DFT results

With r2SCAN+D3(BJ), we obtain for an ultrathin sheet of TiGeTe4 an ionization potential of 4.83 eV.
Calculations on a (1 0 1) slab of scheelite-type sodium rhenate(VII) (thickness t = 9.8 Å) with SCAN yield a surface ionization energy of 7.45 eV.
Calculations on a (0 1 0) slab of Ag2MgSiSSe3 in Cm, monoclinic (thickness t = 8.1 Å) with r²SCAN yield a surface ionization energy of 5.96 eV.
Calculations on a (0 0 1) slab of AgHFNO3 in P2_12_12_1, orthorhombic with r²SCAN yield a surface ionization energy of 6.39 eV.
With HSE, we obtain for a (0001) slab of platinum(IV) sulfide (PtS2) in R-3m, rhombohedral (top layer S, then Pt, from the bulk band edges) a surface ionization energy of 6.67 eV.
Calculations on the (110) surface of Pb3ZrTi2O9 in Pmm2 (ending in half a plane of O over PbTiO, 2 O and PbZrO, from the bulk band edges) with r²SCAN yield a surface ionization energy of 6.13 eV.
With HSE, we obtain for a (0 1 0) slab of AlGaO3 in Pna2_1, orthorhombic (top layer half a plane of O, then half a plane of O, Al, Ga2AlO3, O, O, Ga2AlO3, Al and 2 O, from the bulk band edges) a surface ionization energy of 8.93 eV.
Calculations on the (11-2) surface of KHC2O4 in P21/c (ending in O over K, from the bulk band edges) with r2SCAN+rVV10 yield a surface ionization energy of 6.38 eV.
Calculations on a (0 0 1) slab of KCu2S2O10H2 in C2/m, monoclinic (top layer half a plane of KO2, then S, from the bulk band edges) with HSE yield a surface ionization energy of 8.10 eV.
With r²SCAN, we obtain for a (0 1 0) slab of monoclinic lutetium nickelate (top layer 2 O, then Lu, from the bulk band edges) a surface ionization energy of 5.73 eV.
With r2SCAN+rVV10, we obtain for a (1 0 1) slab of Mn2Ba3As2Te2 in Pnma, orthorhombic a surface ionization energy of 3.18 eV.
Calculations on a (10-10) slab of potassium fluorogermanate (K2GeF6) in P-3m1, trigonal (top layer K, then F, from the bulk band edges) with HSE yield a surface ionization energy of 9.00 eV.
With GGA-PBEsol, we obtain for a (0 0 1) slab of La2Si2N4S in P2_1, monoclinic a surface ionization energy of 6.11 eV.
With HSE, we obtain for the (20-1) surface of Na2CN2 in C2/m (ending in N over Na, from the bulk band edges) a surface ionization energy of 5.09 eV.
With r²SCAN, we obtain for a (1 0 2) slab of Al2MgSiN4 in I-42m, tetragonal a surface ionization energy of 5.17 eV.
Calculations on a (1 0 1) slab of ZrCuSiAs-type MnLaAsO (top layer La, then MnO, from the bulk band edges) with HSE yield a surface ionization energy of 3.03 eV.
Calculations on the (100) surface of C2H6CdO6 in P21/c (ending in H over O and H, from the bulk band edges) with r2SCAN+rVV10 yield a surface ionization energy of 6.66 eV.
Calculations on a (1 0 0) slab of Zn2CdSSe2 in I-4m2, tetragonal (thickness t = 8.0 Å) with HSE yield a surface ionization energy of 6.23 eV.
With r²SCAN, we obtain for the (001) surface of alpha-cristobalite SiO2 in P41212 (ending in O over Si, from the bulk band edges) a surface ionization energy of 10.19 eV. In the lab, SiO2 (amorphous) shows a surface ionisation energy of 9.4 eV.
Calculations on a (1 1 1) slab of monoclinic TaBiBa2O6 with r²SCAN yield a surface ionization energy of 5.62 eV.
With r2SCAN+rVV10, we obtain for the (11-20) surface of BeInAsTe in R3m a surface ionization energy of 5.35 eV.
With HSE, we obtain for a (1 1 -2) slab of CdCu2GeSeS3 in Cm, monoclinic (top layer Cu, then S, from the bulk band edges) a surface ionization energy of 5.80 eV.
With r2SCAN+rVV10, we obtain for a (1 0 0) slab of Bi4Au3La3 in I-43d, cubic (top layer 2 Bi, then La2Au2, from the bulk band edges) a surface ionization energy of 4.43 eV.
Calculations on a (1 1 -1) slab of MnAg4Ge2S7 in Cc, monoclinic (top layer S, then Ag, from the bulk band edges) with HSE yield a surface ionization energy of 6.37 eV.